Simulation summary

Within r2SCAN+rVV10 with HSE06 band edges, cubic ScPt(110)/orthorhombic GeS(100) (remark: this method failed a lab check: a barrier's change between two metals on one substrate) is found to have an electron injection barrier of 0.780 eV and a hole injection barrier of 0.909 eV. Within r²SCAN, Ba3SrCa2W2O12 in P1 is found to have a bandgap calculated with spin–orbit coupling (SOC) of 3.39 eV. Within r2SCAN+rVV10, the 121Sb Mössbauer effect in CsKHg2Sb2 in P-3m1 is found to have an isomeric shift of Sb referred to InSb of 0.07 mm/s, a Sb quadrupole coupling constant of 14.22 mm/s, a V_zz(Sb) of -32.4 ×10²¹ V/m² and an asymmetry parameter of the electric field gradient at Sb of 0.00. Cu3TaS3Te in R3m (applied [0001]–[1-100] shear of +2.25%) was studied in HSE, where its lowest optical phonon frequency at Γ (imaginary shown as negative) equals 74.93 1/cm.